Simulation summary

Within MACE-MPA-0+D3(BJ) (machine-learned potential), wurtzite BP (under biaxial strain of +2.4% in the (11-20) plane, other dimensions fixed) is found to have an elastic strain energy of 15.08 meV atom⁻¹ and a mean in-plane normal stress in the tension-positive convention of 8.436 GPa.
Within PET-OMAD-S (machine-learned potential), AlInAsSb (#160) (uniaxial [0001] strain of -0.5%) is found to have an elastic strain energy of 0.191 meV atom⁻¹ and an axial stress under uniaxial loading (tensile positive) of -0.415 GPa.
ordered AlAs0.5Sb0.5 (#115) (uniaxial [001] strain of +1.2%) was studied in PBEsol, where its elastic strain energy equals 0.699 meV atom⁻¹ and its axial stress under uniaxial loading (tensile positive) equals 0.750 GPa.
Within PBEsol, Sn3SeTe2 (#139) (shear strain of +1.8% between the [001] and [100] directions) is found to have an elastic strain energy of 0.511 meV atom⁻¹ and a σ_shear of 0.288 GPa.
Within LDA, a 2D sheet of GaTe (+1.5% in-plane biaxial strain) is found to have an elastic strain energy of 3.709 meV atom⁻¹ and an average in-plane stress (tensile positive) of 1.157 N/m.
Within LDA+SOC, NaCl-type BaSe (uniaxial [111] strain of -3%) is found to have an elastic strain energy of 3.844 meV atom⁻¹ and an axial stress under uniaxial loading (tensile positive) of -1.145 GPa.
Hf3ZrSe8 (Amm2) (-0.5% biaxial strain in the (001) plane) was studied in PBEsol, where its elastic strain energy equals 0.764 meV atom⁻¹ and its mean in-plane normal stress in the tension-positive convention equals -1.061 GPa.
LaKS2 (#166) (+3% equibiaxial strain in (0001)) was studied in PBEsol, where its elastic strain energy equals 13.64 meV atom⁻¹ and its mean in-plane normal stress in the tension-positive convention equals 2.562 GPa.
Cu2ZnSnS4 (I-42m) (+1.5% biaxial strain in the (110) plane) was studied in PET-OMat-S (machine-learned potential), where its elastic strain energy equals 3.585 meV atom⁻¹ and its mean in-plane normal stress in the tension-positive convention equals 1.852 GPa.
Within WC, ceria (CeO2) (Fm-3m) (-0.75% biaxial strain in the (001) plane) is found to have an elastic strain energy of 1.992 meV atom⁻¹ and a mean in-plane normal stress in the tension-positive convention of -3.047 GPa.
Within PET-OMAD-S (machine-learned potential), galena (PbS) (#225) (-1.5% equibiaxial strain in (001)) is found to have an elastic strain energy of 5.579 meV atom⁻¹ and a mean in-plane normal stress in the tension-positive convention of -2.404 GPa.
anatase TiO2 (#141) (uniaxial [110] strain of -0.5%) was studied in CHGNet 0.3.0 (machine-learned potential), where its elastic strain energy equals 0.104 meV atom⁻¹ and its axial stress under uniaxial loading (tensile positive) equals -0.543 GPa.